compound & space group & method & net magnetisation per formula unit [μB] \\
\hline
CoKNaO$_3$ & #4 & HSE06 & 0.00 \\
B$_2$Rh$_5$Sc$_3$ & #127 & r2SCAN & 0.00 \\
Al$_2$C$_3$V$_5$ & #166 & r2SCAN & 0.00 \\
La2Bi2Ti3O12 & Aea2 & r2SCANh & 0.00 \\